First-principles data

Task: estimate the r2SCAN+rVV10 result for monoclinic Rb3InOS2 (space group C2/m).
Answer: calculated least direct gap 2.51 eV

Q: What does r²SCAN give for TiIrAl (space group P-62m)?
A: The volume is 15.1 Å³ per atom.

Q: What does r²SCAN give for La2PtCu3 (space group Fmmm)?
A: The states at the Fermi level per eV per atom of its element (La 5d) is 1.27, the states at the Fermi level per eV per atom of its element (La 4f) is 0.12, the states at the Fermi level per eV per atom of its element (Pt 5d) is 0.20 and the states at the Fermi level per eV per atom of its element (Cu 3d) is 0.095.

Q: What does r²SCAN give for iron replacing gallium (site 5 of 5) in monoclinic ScGa5Al2N8 (space group Cm) (on 1 of 10 sublattice sites)?
A: The lattice constant a is 21.38 Å, the lattice constant b is 3.205 Å, the lattice constant c is 5.568 Å, the mean distance from the doped site to its 4 nearest neighbours is 1.976 Å and the change in volume per atom is 0.236 %.

Q: What does r2SCAN+rVV10 give for orthorhombic CsLiPaSe3 (space group Cmcm)?
A: The energy above hull is 0.0 meV/atom, the cohesive energy is 4.54 eV/atom, the density is 5.55 g/cm³ and the formation energy with spin-orbit coupling is -1.648 eV/atom.

Q: What does r2SCAN+rVV10 with HSE06 band edges give for C2/m Al2O3(100) on F-43m AlSb(110)?
A: The valence offset (film less substrate) is -2.81 eV and the conduction offset (film less substrate) is 2.27 eV.

Q: What does HISS give for KTlInTiCl6 (space group R3)?
A: The largest spin moment on one atom is 0.890 μB.

Task: estimate the r²SCAN result for orthorhombic Sc5Rh6Zn (space group Immm).
Answer: permittivity at 633 nm (ε1) -5.6 and permittivity at 633 nm (ε2) 13

Task: estimate the r²SCAN result for orthorhombic Ni3RuSi2 (space group Pmc21).
Answer: density 8.07 g/cm³, energy above competing phases -10 meV/atom, cohesive energy 5.47 eV/atom and states at Fermi level 0.35 per eV per atom

Q: What does r²SCAN give for a (111)-oriented cubic AlTa3N4 surface (space group Pm-3m) (terminated by AlTa3 over 4 N)?
A: The work function is 4.43 eV.

Task: estimate the r2SCAN+rVV10 result for orthorhombic LiCaSb (space group Pnma).
Answer: shear modulus 31 GPa and Young's modulus 74 GPa

Task: estimate the r²SCAN result for SrLa5Al3 (space group P63/mcm).
Answer: nearest neighbours (La–Al) 3.15 Å, nearest neighbours (La–La) 3.56 Å and nearest neighbours (Sr–Sr) 3.56 Å